Simulation summary

non-crystalline Si13.8Sc9.8Ta9.8Al2.9O49.1N14.7
functional: HSE06
remark: a learned potential made the glass
theoretical E_g (with band tails): 3.744 eV